Computed values

1. Ti2NbTa2C5 (R-3m): r2SCAN+SOC density of states within about 0.4 eV of the Fermi level 0.282 states/eV per atom